formula & space group & system & functional & result \\
\hline
BaGdI4 & C2/c & 155Gd Mössbauer spectrum & r2SCAN+rVV10 & Gd isomer shift relative to the SmPd$_{3}$ source 0.83 mm/s; eQV_zz(Gd) -7.06 mm/s; V$_{zz}$(Gd) -16.0 ×10²¹ V/m²; EFG asymmetry parameter η at the Gd site 0.10 \\
KGd$_{2}$CuMo$_{4}$O$_{16}$ & #15 & 155Gd Mössbauer spectrum & r²SCAN & Gd isomer shift relative to the SmPd$_{3}$ source 0.58 mm/s; eQV_zz(Gd) -2.19 mm/s; V$_{zz}$(Gd) -4.98 ×10²¹ V/m²; EFG asymmetry parameter η at the Gd site 0.54 \\
GdMgIn & #189 & 155Gd Mössbauer spectrum & r²SCAN & Gd isomer shift relative to the SmPd$_{3}$ source 0.44 mm/s; EFG asymmetry parameter η at the Gd site 0.94 \\
GdPdSb & #186 & 155Gd Mössbauer spectrum & r²SCAN & Gd isomer shift relative to the SmPd$_{3}$ source 0.51 mm/s; eQV_zz(Gd) 1.13 mm/s; V$_{zz}$(Gd) 2.56 ×10²¹ V/m²; EFG asymmetry parameter η at the Gd site 0.00 \\
α-KGdW$_{2}$O$_{8}$ & - & 155Gd Mössbauer spectrum & r²SCAN & Gd isomer shift relative to the SmPd$_{3}$ source 0.56 mm/s; eQV_zz(Gd) 5.43 mm/s; V$_{zz}$(Gd) 12.3 ×10²¹ V/m²; EFG asymmetry parameter η at the Gd site 0.20 \\